{"formula": "RuTaAl2", "sg": "I4/mmm, tetragonal", "xc": "GGA-PBEsol", "volume of the unit cell [Å³]": 120.4, "number of formula units Z": 2}
{"formula": "LuAl2N3", "sg": "Imm2, orthorhombic", "xc": "PET-OMat-S+D3(BJ) (machine-learned potential)", "volume of the unit cell [Å³]": 145.9, "number of atoms in the cell": 12}